Simulation summary

When the (112̄0) face of PdPt₂Te₆ in No. 162 (10.5 Å film) is calculated with DFT (r2SCAN) (remark: doubtful: the cell, or its vacuum, may be too small for this result), the surface energy is 0.54 J/m². When the (111) face of In₃MgPd₂ in No. 63 is calculated with DFT (r2SCAN), the work function is 3.69 eV. We ran DFT (r2SCAN) on the (001) face of MoO₇Pt₂ in No. 2 and found that its surface energy is 0.86 J/m². We ran r2SCAN with spin–orbit coupling on CoRuZr₂ in No. 225 and found that its orbital moments (spins along a, Zr) is -0.006 μB, its orbital moments (spins along a, Co) is 0.051 μB and its orbital moments (spins along a, Ru) is 0.005 μB. We ran hybrid DFT (HSE06) on the (100) face of spinel FeRh₂S₄ (Fe termination above 2 S, from the bulk band edges) and found that its surface electron affinity is 4.89 eV. We ran DFT (r2SCAN) on NdIrP in I41md and found that its field gradient Vzz (P) is -0.37 ×10²¹ V/m². When Cl₁₂CsCu₄Pb₃ in No. 155 is calculated with r2SCAN+U+rVV10, the net spin moment (with spin-orbit coupling) is 1.00 μB per formula unit. In experiments on LiBeN2H5F4 (Pna21), the density is 1.87 g/cm³. We ran DFT (r2SCAN) on LiBeN2H5F4 in Pna21 and found that its energy above hull is 107 meV/atom, its cohesive energy is 4.00 eV/atom and its density is 1.91 g/cm³. When Au₉Bi₂Ca in No. 166 is calculated with DFT (r2SCAN), the colour CIELAB (L*) is 79, the colour CIELAB (a*) is -2, the colour CIELAB (b*) is 3 and the colour CIELAB (C*) is 4. We ran r2SCAN+rVV10 on a hexagonal tantalum diboride (101̄2)/triclinic Fe₃Al₂Si₃ (001) junction (remark: this method failed a lab check: work of separation) and found that its work of separation is 4.39 J/m². When CuFeLaO₆ in No. 1 is calculated with r2SCAN+U, the elastic constant (C24) is -4.0 GPa, the elastic constant (C25) is 0.0 GPa, the elastic constant (C26) is -19.2 GPa, the elastic constant (C34) is -0.6 GPa, the elastic constant (C35) is -22.1 GPa and the elastic constant (C36) is -11.7 GPa. We ran DFT (r2SCAN) on AuBa₂Pd₄Sb₃ in No. 115 and found that its colour CIELAB (L*) is 72, its colour CIELAB (a*) is 2, its colour CIELAB (b*) is 12 and its colour CIELAB (C*) is 13.